DFT results

At the r2SCAN meta-GGA level, a V_Fe^{0} center (next to 2 Co, 6 Fe and 4 Ni) in Fe4Co3Ni3 (Pm, No. 6) (40-atom cell) shows an avg. 1NN radial relaxation around the defect (+ outward, − inward) of -0.068 angstrom and a max. displacement of host atoms of 0.249 angstrom. At the r2SCAN meta-GGA level, a Hg_Te^{0} center in Cd2Hg2S3Te (Pm, No. 6) (32-atom cell) shows an avg. 1NN radial relaxation around the defect (+ outward, − inward) of -0.001 angstrom and a max. displacement of host atoms of 0.800 angstrom.